First-principles data

formula & space group & theory & remark & result \\
\hline
NiGaSn2O6 & R3 & vdW-DF2 & another spin order may be lower & net magnetic moment per formula unit 1.54 μB \\
heterosite ferric orthophosphate & - & DFT-PBEsol & not the ground state & magnetic moment 4.68 μB/formula unit \\